Computed values

monoclinic Zn(OH)2·3H2O (Cc) by r²SCAN+rVV10 => unit-cell volume 402.6 Å³, number of atoms in the cell 56
trigonal Al5CuIrMo (P3m1) by PET-OMat-S (machine-learned potential) => cell volume V 123.5 Å³, number of formula units Z 1
tetragonal Co4MoSc3 (P4/mmm) by SevenNet-0 (machine-learned potential) => unit cell volume 118.7 Å³, number of formula units Z 1
hexagonal SnPt2 (P63/mmc) by r²SCAN => volume of the unit cell (6 atoms) 102.4 Å³